We ran PET-OMat-S (machine-learned potential) on Be2Zn3CdSe2Te4 (C2) (+1% uniaxial strain along [100]) and found that its wavenumber of the lowest-lying optical phonon at the Brillouin zone centre (negative if imaginary) is 36.08 cm⁻¹.
We ran r2SCAN on AlInSbBi (Pmm2, orthorhombic) ((010) biaxial strain, ε∥ = -2.4%, ε⊥ = 0) and found that its wavenumber of the lowest-lying optical phonon at the Brillouin zone centre (negative if imaginary) is 30.00 cm⁻¹.
When Sn3NO4F3 (R3, rhombohedral) (P = 5 GPa) is calculated with HSE06, the wavenumber of the lowest-lying optical phonon at the Brillouin zone centre (negative if imaginary) is 46.79 cm⁻¹.
When PdSe2Br2Cl4 (P-1) (at 4 GPa) is calculated with PET-OMAD-S+D3(BJ) (machine-learned potential), the wavenumber of the lowest-lying optical phonon at the Brillouin zone centre (negative if imaginary) is 56.39 cm⁻¹.
When NaZrPO5 (C2/c, monoclinic) is calculated with SevenNet-l3i5 (machine-learned potential), the wavenumber of the lowest-lying optical phonon at the Brillouin zone centre (negative if imaginary) is -29.62 cm⁻¹.
When Ga7Sb5As2 (R3m) is calculated with PBEsol, the wavenumber of the lowest-lying optical phonon at the Brillouin zone centre (negative if imaginary) is 27.17 cm⁻¹.
When indium zirconium fluoride (In2ZrF6) (P-3m1, trigonal) (ε_biax = -1.2% in the (0001) plane) is calculated with r2SCAN+rVV10, the wavenumber of the lowest-lying optical phonon at the Brillouin zone centre (negative if imaginary) is 30.31 cm⁻¹.
We ran HISS on intermetallic ScZrRhCu (F-43m, cubic) and found that its wavenumber of the lowest-lying optical phonon at the Brillouin zone centre (negative if imaginary) is 76.53 cm⁻¹.